First-principles data

| Compound | Space group | Method | Maximum atomic magnetic moment μ_max [Bohr magnetons] | Saturation magnetisation μ_0M_s [T] | Magnitude of the spin polarization at the Fermi level [%] | Energy by which FM order is favored over the best competing order [meV per magnetic atom] |
|---|---|---|---|---|---|---|
| MoSe3Y | P4/mmm | r2SCAN+rVV10 | 1.92 | 0.00 | 0.00 | -150 |